Computed values

hexagonal BaRh2In in P6_3/mmc, (10-10) surface, 8.0 Å thin film by HSE06 hybrid DFT -> vacuum work function 2.82 eV
cubic ScHfIrCo in F-43m, (110) surface, 4.5 Å thin film by r2SCAN+SOC -> vacuum work function 3.91 eV
rhombohedral Ir2CoPt in R3m, (11-20) surface, 5.4 Å thin film by HSE06 hybrid DFT (remark: doubtful) -> vacuum work function 5.04 eV
Pd3Pt2 in I4/mmm, (103) surface by DFT (PBEsol) -> vacuum work function 5.31 eV
orthorhombic La2InBi5 in Cmmm, (110) surface, terminated by La over Bi by r2SCAN+rVV10 -> vacuum work function 3.31 eV
tetragonal SmRh2Ge2 in I4/mmm, (001) surface by r2SCAN meta-GGA -> vacuum work function 2.49 eV
monoclinic Fe3Ga4 in C2/m, (110) surface, terminated by half a layer of Fe over half a layer of Fe and Ga by r2SCAN meta-GGA -> vacuum work function 4.48 eV
Fe2Pt in I4/mmm, (103) surface by r2SCAN meta-GGA -> vacuum work function 4.77 eV
tetragonal ThCu2Si2 in I4/mmm, (112) surface by r2SCAN meta-GGA -> vacuum work function 4.32 eV
MoNi2Zn in P4/mmm, (110) surface, 9.3 Å film by HSE06 hybrid DFT -> vacuum work function 4.37 eV
orthorhombic cobalt diarsenide in Pnnm, (001) surface, terminated by half a layer of CoAs2 over CoAs2 by r2SCAN meta-GGA -> vacuum work function 4.71 eV
orthorhombic GaAl2PAs2 in Immm, (100) surface, 7.2 Å thin film by vdW-DF3-opt2 -> vacuum work function 5.13 eV
cubic lithium hexaboride in Pm-3m, (100) surface by r2SCAN meta-GGA -> vacuum work function 3.86 eV
tetragonal Ta3Te2 in I4/mmm, (001) surface, terminated by Te over Ta by r2SCAN+rVV10 -> vacuum work function 3.77 eV
tetragonal LiPrSb in P4/nmm, (111) surface by r2SCAN meta-GGA -> vacuum work function 3.30 eV
tetragonal CuHgTe2 in I-42d, (103) surface by r2SCAN meta-GGA -> vacuum work function 5.14 eV